First-principles data

We ran r²SCAN+rVV10 on ZnInSbTe [R3m] and found that its net moment is 0.00 μB per formula unit.

When Ag5Nb8O24 [P1, No. 1] is calculated with r²SCAN (remark: the magnetic order is undecided), the net moment is 3.00 μB per formula unit.

When Sn4As3Te [R-3m] is calculated with rev-vdW-DF2, the net moment is 0.00 μB per formula unit.

We ran r²SCAN0 on RbYHf2O6 [P2/m, No. 10] and found that its net moment is 0.00 μB per formula unit.